Calculated properties

formula & symmetry & system & method & remark & result \\
\hline
zinc-blende SiC & - & N-for-C substitution next to interstitial H & DFT (r2SCAN) & - & binding energy ((N_C-H_i)•• formed from N_C• + H_i•, positive = bound) -0.42 eV; binding energy ((N_C-H_i)× formed from N_C• + H_i′, positive = bound) 0.64 eV \\
zinc-blende ZnS & - & Na-for-Zn substitution next to a S vacancy & DFT (r2SCAN) & - & binding energy ((Na_Zn-V_S)• formed from Na_Zn′ + V_S••, positive = bound) 1.40 eV; binding energy ((Na_Zn-V_S)′ formed from Na_Zn′ + V_S×, positive = bound) 0.84 eV \\
o-HfO2 & Pca2_1, No. 29 & Sc-for-Hf substitution next to a Si-for-Hf substitution & hybrid DFT (HSE06) & the host may rearrange around Sc_Hf–Si_Hf(+1) & binding energy ((Sc_Hf-Si_Hf)• formed from Sc_Hf× + Si_Hf•, positive = bound) 0.26 eV \\
B1 MgO & - & B-for-Mg substitution next to a Sc-for-Mg substitution & hybrid DFT (HSE06) & B_Mg–Sc_Mg(-2) has rearranged away from the named sites; some electrons of B_Mg(-2) may be the host's own & binding energy ((B_Mg-Sc_Mg)′′ formed from B_Mg′′ + Sc_Mg×, positive = bound) 1.52 eV \\
2H-WSe2 & P63/mmc & Cl on Se's site next to Mo on W's site & hybrid DFT (HSE06) & - & binding energy (EF at the VBM, positive = bound) 0.05 eV; binding energy (EF at midgap, positive = bound) 0.05 eV; binding energy (EF at the CBM, positive = bound) 0.32 eV; binding energy (neutral pair from neutral constituents, positive = bound) 0.32 eV \\
α-quartz SiO2 & - & Al-for-Si substitution next to interstitial H & hybrid DFT (HSE06) & - & binding energy ((Al_Si-H_i)• formed from Al_Si× + H_i•, positive = bound) 0.64 eV; binding energy ((Al_Si-H_i)× formed from Al_Si′ + H_i•, positive = bound) 1.79 eV \\
HfZrO4 & Pc, No. 7 & Sr-for-Hf substitution next to an O vacancy, chemically ordered alloy & hybrid DFT (HSE06) & the host may rearrange around Sr_Hf–v_O(+2); the host may rearrange around Sr_Hf(+2) & binding energy (Fermi level at the host's own trapped hole's level, positive = bound) 0.47 eV \\
anatase TiO2 & I4_1/amd, No. 141 & N-for-O substitution next to interstitial H & hybrid DFT (HSE06) & the host may rearrange around N_O–H_i(+8); N_O–H_i(+8) may not be converged; the host may rearrange around N_O(+7); N_O(+7) may not be converged & binding energy ((N_O-H_i)•••••••• formed from N_O••••••• + H_i•, positive = bound) -0.44 eV \\
zircon-type HfSiO4 & - & P-for-Si substitution next to interstitial H & hybrid DFT (HSE06) & the host may rearrange around P_Si–H_i(-6); some electrons of P_Si–H_i(-6) may be the host's own; P_Si–H_i(-6) may not be converged; some electrons of P_Si(-5) may be the host's own; P_Si(-5) may not be converged & binding energy ((P_Si-H_i)′′′′′′ formed from P_Si′′′′′ + H_i′, positive = bound) -0.17 eV \\
ZnTe & F-43m, No. 216 & Zn vacancy next to a Zn vacancy & DFT (r2SCAN) & the host may rearrange around v_Zn–v_Zn(0); v_Zn–v_Zn can rearrange into a lower defect & binding energy ((V_Zn-V_Zn)× formed from V_Zn× + V_Zn×, positive = bound) 0.27 eV \\
beta-Si3N4 & P63/m & P on Si's site next to Ti on Si's site & DFT (r2SCAN) & some electrons of P_Si–Ti_Si(-5) may be the host's own; P_Si–Ti_Si(-5) may not be converged; some electrons of P_Si(-3) may be the host's own & binding energy ((P_Si-Ti_Si)′′′′′ formed from P_Si′′′ + Ti_Si′′, positive = bound) -0.81 eV \\
wurtzite ZnO & - & Li-for-Zn substitution next to a Na-for-Zn substitution & PBE0 & a level of Li_Zn(0) may be missing; Li_Zn probably holds its hole too weakly here; a level of Na_Zn may be missing & binding energy ((Li_Zn-Na_Zn)′ formed from Li_Zn× + Na_Zn′, positive = bound) 0.40 eV \\
InGaZnO4 & P2/m, No. 10 & N-for-O substitution next to a N-for-O substitution, chemically ordered alloy & DFT (r2SCAN) & N_O–N_O(+3) may not be converged; the host may rearrange around N_O(+3); N_O(+3) may not be converged & binding energy ((N_O-N_O)••• formed from N_O× + N_O•••, positive = bound) 3.17 eV \\
alpha-Al2O3 & R-3c & C on O's site next to Si on Al's site & PBE0 & - & binding energy ((C_O-Si_Al)••• formed from C_O•• + Si_Al•, positive = bound) -0.13 eV; binding energy ((C_O-Si_Al)•• formed from C_O• + Si_Al•, positive = bound) 0.45 eV; binding energy ((C_O-Si_Al)• formed from C_O× + Si_Al•, positive = bound) 0.81 eV; binding energy ((C_O-Si_Al)× formed from C_O′ + Si_Al•, positive = bound) 1.47 eV; binding energy ((C_O-Si_Al)′ formed from C_O′′ + Si_Al•, positive = bound) 2.09 eV; binding energy ((C_O-Si_Al)′′′ formed from C_O′′ + Si_Al′, positive = bound) 1.06 eV \\
cubic Y2O3 & Ia-3 & Ge on Y's site next to Zr on Y's site & hybrid DFT (HSE06) & some electrons of Ge_Y(-3) may be the host's own & binding energy (EF at the CBM, positive = bound) 0.26 eV \\
BN & F-43m, No. 216 & Be-for-B substitution next to a C-for-B substitution & hybrid DFT (HSE06) & - & binding energy ((Be_B-C_B)× formed from Be_B′ + C_B•, positive = bound) 0.82 eV; binding energy ((Be_B-C_B)′′ formed from Be_B′ + C_B′, positive = bound) -0.20 eV \\
monoclinic Ga2O3 & - & Zn-for-Ga substitution next to a Zr-for-Ga substitution & DFT (r2SCAN) & - & binding energy ((Zn_Ga-Zr_Ga)• formed from Zn_Ga× + Zr_Ga•, positive = bound) 0.16 eV; binding energy ((Zn_Ga-Zr_Ga)× formed from Zn_Ga′ + Zr_Ga•, positive = bound) 0.55 eV \\
monoclinic ZrO2 & - & Nb-for-Zr substitution next to a Sc-for-Zr substitution & PBE0 & - & binding energy ((Nb_Zr-Sc_Zr)• formed from Nb_Zr• + Sc_Zr×, positive = bound) 0.10 eV; binding energy ((Nb_Zr-Sc_Zr)× formed from Nb_Zr• + Sc_Zr′, positive = bound) 0.26 eV; binding energy ((Nb_Zr-Sc_Zr)′ formed from Nb_Zr× + Sc_Zr′, positive = bound) 0.04 eV; binding energy ((Nb_Zr-Sc_Zr)′′ formed from Nb_Zr′ + Sc_Zr′, positive = bound) -0.16 eV \\
hexagonal La2O3 & P-3m1, No. 164 & Hf-for-La substitution next to a La vacancy & PBE0 & the host may rearrange around v_La(-1) & binding energy ((Hf_La-V_La)× formed from Hf_La• + V_La′, positive = bound) 0.92 eV \\
rhombohedral perovskite LaAlO3 & - & Hf-for-Al substitution next to a N-for-O substitution & hybrid DFT (HSE06) & Hf_Al–N_O(+4) has rearranged away from the named sites; Hf_Al–N_O(+4) may not be converged & binding energy ((Hf_Al-N_O)•••• formed from Hf_Al• + N_O•••, positive = bound) -0.63 eV \\
c-Si & - & Al substitutional next to an Au substitutional & hybrid DFT (HSE06) & - & binding energy (EF at the VBM, positive = bound) 1.32 eV; binding energy (EF at midgap, positive = bound) 0.78 eV; binding energy (EF at the CBM, positive = bound) 0.46 eV; binding energy (neutral pair from neutral constituents, positive = bound) 1.35 eV \\
zircon (ZrSiO4) & - & La-for-Zr substitution next to a P-for-Si substitution & hybrid DFT (HSE06) & - & binding energy ((La_Zr-P_Si)• formed from La_Zr× + P_Si•, positive = bound) 0.26 eV; binding energy ((La_Zr-P_Si)× formed from La_Zr′ + P_Si•, positive = bound) 0.49 eV; binding energy ((La_Zr-P_Si)′′ formed from La_Zr′ + P_Si′, positive = bound) 0.10 eV \\
zinc-blende AlAs & - & Te-for-As substitution next to an Al vacancy & hybrid DFT (HSE06) & v_Al can rearrange into a lower defect & binding energy (EF at midgap, positive = bound) 1.47 eV; binding energy (EF at the CBM, positive = bound) 1.78 eV; binding energy (neutral pair from neutral constituents, positive = bound) 2.51 eV \\
CaF2 & Fm-3m & vacancy of F next to a vacancy of F & DFT (r2SCAN) & - & binding energy ((V_F-V_F)•• formed from V_F• + V_F•, positive = bound) -0.89 eV; binding energy ((V_F-V_F)• formed from V_F× + V_F•, positive = bound) 0.28 eV; binding energy ((V_F-V_F)× formed from V_F× + V_F×, positive = bound) 0.34 eV; binding energy ((V_F-V_F)′ formed from V_F′ + V_F×, positive = bound) 0.44 eV \\
Si2N2O & Cmc21 & vacancy of O next to interstitial H & PBE0 & v_O–H_i(+3) is lower with its parts further apart & binding energy ((V_O-H_i)••• formed from V_O•• + H_i•, positive = bound) -1.82 eV \\
diamond-cubic Ge & - & S substitutional next to a Sn substitutional & hybrid DFT (HSE06) & - & binding energy (EF at the VBM, positive = bound) 0.31 eV; binding energy (EF at midgap, positive = bound) 0.27 eV; binding energy (EF at the CBM, positive = bound) 0.24 eV; binding energy (neutral pair from neutral constituents, positive = bound) 0.24 eV \\
bixbyite In2O3 & Ia-3 & Sn on In's site next to a vacancy of In & DFT (r2SCAN) & - & binding energy ((Sn_In-V_In)′′ formed from Sn_In• + V_In′′′, positive = bound) 1.23 eV \\
cubic Sc2O3 & Ia-3, No. 206 & Sc vacancy next to interstitial H & DFT (r2SCAN) & - & binding energy ((V_Sc-H_i)× formed from V_Sc′ + H_i•, positive = bound) 1.63 eV; binding energy ((V_Sc-H_i)′′ formed from V_Sc′′′ + H_i•, positive = bound) 1.99 eV; binding energy ((V_Sc-H_i)′′′′ formed from V_Sc′′′ + H_i′, positive = bound) -0.72 eV \\
rutile GeO2 & P42/mnm & interstitial H next to interstitial H & PBE0 & - & binding energy ((H_i-H_i)•• formed from H_i• + H_i•, positive = bound) -0.26 eV \\
wurtzite BeO & P63mc & vacancy of Be next to a vacancy of O & hybrid DFT (HSE06) & v_Be–v_O(-4) is lower with its parts further apart; v_Be–v_O(-4) may not be converged & binding energy ((V_Be-V_O)′′′′ formed from V_Be′′ + V_O′′, positive = bound) -1.72 eV \\